First-principles data

Crystal, Symmetry, Theory, E_hull [meV atom⁻¹], Cohesive energy [eV atom⁻¹], Electronic DOS g(E_F) [per eV per atom], Unrenormalized Sommerfeld coefficient γ_0 [mJ/(mol K²)], Mass per unit volume [g/cc], Energy of formation including the spin-orbit interaction [eV atom⁻¹]
Hf3 N6 Ta1 Zr2, C2/m, r2SCAN meta-GGA, 101, 7.35, 0.33, 9.2, 11.75, -1.754